## HgBa$_{2}$AsSb (P2$_{1}$/m)
DFT (PBEsol) results
unit-cell volume: 352.7 Å³
number of formula units Z: 2
volume per atom: 35.27 Å³

## Ni$_{3}$GeSi$_{2}$ (Pmm2)
DFT (PBEsol) results
unit-cell volume (Z = 2): 141.7 Å³

## Fe$_{4}$Tl$_{2}$O$_{7}$ (Cm)
DFT (r2SCAN) results
unit-cell volume: 393.1 Å³
number of atoms in the cell: 26

## AlGa$_{2}$BAs$_{4}$ (P3m1)
OFR2 results
unit-cell volume: 163.1 Å³
number of atoms in the cell: 8
volume per atom: 20.39 Å³

## Na3VOS3 (R3m)
r²SCAN+rVV10 results
unit-cell volume (hexagonal axes, 24 atoms): 467.5 Å³

## AlInCu$_{2}$S$_{4}$ (I$\bar{4}$2m)
DFT (LDA) results
unit-cell volume: 304.9 Å³
number of formula units Z: 2

## Ru$_{2}$TaSi (P4/mmm)
DFT (PBEsol) results
unit-cell volume (4 atoms): 55.24 Å³
volume per atom: 13.81 Å³

## C$_{2}$N$_{4}$O$_{4}$Te$_{3}$ (C2/c)
r²SCAN+D3(BJ) results
unit-cell volume (Z = 4): 912.9 Å³
volume per atom: 17.56 Å³